DFT results

formula; space group; system; observed; functional; remark; result
tetragonal LaCuTa2O7Cl; P4/mmm; -; -; r2SCAN meta-GGA; has imaginary modes; "most imaginary phonon frequency -149 cm-1; highest phonon frequency 1044 cm-1; highest longitudinal phonon frequency at gamma 1043 cm-1"
zirconium carbosulfide MAX phase; P63/mmc; S 2p core-level photoemission, reference: 2H-TaS2, in space group 194; -; r2SCAN meta-GGA; -; "binding energy from the Fermi level 162.64 eV; binding energy shift 1.83 eV; initial state part of the shift 1.54 eV; screening part of the shift 0.30 eV"
Zr6C5O; C2/m; -; -; r2SCAN meta-GGA; -; "nearest neighbours (Zr–C) 2.29 Å; nearest neighbours (Zr–O) 2.39 Å"
Nb3Te4 in contact with Si (001); -; -; -; r2SCAN with HSE06 band edges; this method failed its lab check; "electron barrier 0.53 eV; hole barrier 0.59 eV"
orthorhombic AgPS; Pnma; at p = 3 GPa; -; r2SCAN+D3(BJ); -; theoretical band gap 0.3 eV
monoclinic NaSbO2F2; P21/c; -; -; HSE06 hybrid DFT; -; "theoretical least direct gap 4.56 eV; theoretical band gap with spin-orbit coupling 4.54 eV; theoretical least direct gap with spin-orbit coupling 4.56 eV"
triclinic C10H14Cu2N4O8; P-1; -; -; r2SCAN+rVV10; -; "mean Bader charge (Cu) 1.22 e; mean Bader charge (C) 0.54 e; mean Bader charge (O) -1.24 e; mean Bader charge (N) -0.84 e; mean Bader charge (H) 0.39 e"
tetragonal Zr2MnAu; P4/mmm; -; -; r2SCAN meta-GGA; -; "unscreened plasma energy of free electrons 4.90 eV; least unscreened plasma energy over polarisations 4.80 eV; lowest plasmon 13.75 eV; plasmonic quality −ε1/ε2 at 633 nm 0.18; sunlight absorbed by an opaque piece 41 %; daylight through a 10 nm film 26 %"
orthorhombic Sr3Rh3Zn; Cmcm; -; -; r2SCAN meta-GGA; -; "field gradient Vzz (Zn) 8.39 ×10²¹ V/m²; field gradient's asymmetry (Zn) 0.92; quadrupole coupling size (Zn) 24.7 MHz; highest NQR line (Zn) 6.63 MHz"
tetragonal Y4Si2O7S3; I41/amd; Mg(Y) defect, lattice site 16h, frac. coords 0 0.01 0.34, in the growth limit where the defect forms most readily; -; r2SCAN with HSE06 band edges; further charges may be stable; "formation energy with Fermi level at valence band top (charge 0) 1.22 eV; formation energy with Fermi level at valence band top (charge -1) 2.14 eV"
tetragonal Zr2AuAg; P4mm; -; -; HSE06 hybrid DFT; -; theoretical band gap 0.0 eV
orthorhombic BiAsO3; Pna21; -; -; DD-RSH-CAM with spin-orbit coupling; -; theoretical excess of the least direct gap over the band gap by DD-RSH-CAM 0.02 eV
tetragonal MgCu5Ge2; P4/mmm; -; -; r2SCAN meta-GGA; -; "interband ε2 (3 eV) 16; interband ε2 (5 eV) 7.5"
monoclinic IrSbS4; C2/m; -; -; HSE06 hybrid DFT; -; theoretical band gap 1.8 eV
monoclinic As2SeS2; P21/c; Se(As) defect, Wyckoff position 4e (0.05, 0.13, 0.28), at the chemical potential limit most favorable to the defect; -; r2SCAN+rVV10 with HSE06 band edges; -; "formation energy with Fermi level at valence band top (charge +1) 0.05 eV; formation energy with Fermi level at valence band top (charge 0) 1.06 eV; formation energy with Fermi level at valence band top (charge -1) 2.15 eV"
tetragonal V2Pt3Zn; P4/mmm; uniaxial strain ε = -1.5% along [001]; -; DFT-LDA; -; volume 13 Å³/atom
tetragonal Co6Zn2CN; P4/mmm; -; -; r2SCAN meta-GGA; -; "colour CIELAB (L*) 76; colour CIELAB (a*) -2; colour CIELAB (b*) 9; colour CIELAB (C*) 9"
orthorhombic BaSr3ZnCd; Amm2; -; -; PET-MAD-S 1.6 (machine-learned potential); -; volume 41 Å³/atom
Tl2PdI2Cl4; C2/m; -; -; HSE06 hybrid DFT; -; theoretical band gap 1.2 eV
tetragonal strontium peroxide; I4/mmm; -; formation enthalpy = -153.6 kcal/mol, or -2.22 eV/atom (298 K); revPBE; -; formation energy -1.7 eV/atom
monoclinic Nb4Ru5Ag; C2/m; -; -; r2SCAN meta-GGA; -; density of states within about 0.2 eV of the Fermi level 0.553 states/eV per atom
orthorhombic CaPd3Sn2; Pnma; -; -; r2SCAN meta-GGA; -; "electrons per atom (filled shells, Pd 4d) 9.4; band centre from the Fermi level (filled shells, Pd 4d) -3.14 eV; electrons per atom (filled shells, Sn 5s) 1.5; band centre from the Fermi level (filled shells, Sn 5s) -7.75 eV; electrons per atom (filled shells, Sn 5p) 2.8; band centre from the Fermi level (filled shells, Sn 5p) -3.25 eV"
monoclinic PbGa2UI8; P2/m; -; -; r2SCAN+U; -; "theoretical least direct gap 0.70 eV; theoretical band gap with spin-orbit coupling 0.75 eV"
BaRhTeO6; P312; -; -; HSE06 hybrid DFT; -; theoretical least direct gap 2.10 eV